First-principles data

compound  space group  case  method  BTE-calculated mean phonon thermal conductivity κph at room temperature using the r²SCAN functional [W/(m·K)]  r2SCAN phonon thermal conductivity κph in the direction of poorest heat conduction at room temperature [W/(m·K)]  κL anisotropy (max/min) at room temperature from the r²SCAN phonon BTE  average relative linewidth ⟨Γ/ω⟩ at room temperature from the r2SCAN phonon Boltzmann equation [%]  ratio of coherence conductivity κc to total lattice thermal conductivity κL at room temperature (BTE with the r2SCAN functional) [%]
CaSn(BO3)2  No. 148  temperature: 300  Boltzmann equation in r2SCAN  11.17  7.40  1.76  1.25  2.25